CaPdCd (Pnma) by r²SCAN -> formation energy -0.63 eV/atom
DyCuW₂O₈ (#2) by r²SCAN -> formation energy -2.46 eV/atom
Mg₂GeO₄ (#227) by HSE -> formation energy -2.42 eV/atom
Au2CdSnSeTe3 (Cm) by r²SCAN -> formation energy -0.21 eV/atom
CdTiAlGa (#47), 3 + 3 superlattice by GGA-PBEsol -> formation energy -0.27 eV/atom
ordered In₀.₇₅Ga₀.₂₅Te (#156) by PET-OMat-S+D3(BJ) (machine-learned potential) -> formation energy -0.28 eV/atom
CrPt₆Al (#123) by r²SCAN -> formation energy -0.52 eV/atom
CaCu₂Zn₂ (#139) by PET-MAD-S 1.6 (machine-learned potential) -> formation energy -0.19 eV/atom
MgPdGa (#62) by r²SCAN -> formation energy -0.59 eV/atom
CsLaO₂ (#194) by r²SCAN -> formation energy -2.86 eV/atom
ZnNi₂Se₃ (#164) by r²SCAN -> formation energy -0.32 eV/atom
YPt₃B (#11) by r²SCAN -> formation energy -0.92 eV/atom